orthorhombic Sr2Zr2O3S3 (Pmmm, orthorhombic) by SevenNet-0 (machine-learned potential) -> volume of the conventional unit cell 199.2 Å³, number of atoms in the cell 10
orthorhombic NiIBr (Pnma, orthorhombic) by r²SCAN+rVV10 -> volume of the conventional unit cell 304.8 Å³, number of formula units Z 4
tetragonal Tl3BiCl6 (P4_2/mmc, tetragonal) by PBE -> volume of the conventional unit cell (20 atoms) 673.6 Å³
trigonal HfZrSe3Te (P3m1, trigonal) by rev-vdW-DF2 -> volume of the conventional unit cell 157.1 Å³, number of formula units Z 1, volume per atom 26.18 Å³